r2SCAN+rVV10 predicts that the (0001) surface of S2Sb2Se [R-3m, rhombohedral] (outermost layer S, subsurface Sb) has a cleavage energy of 18.9 meV/Å² and a mean of the two principal surface stresses (tension positive) of 0.2 N/m.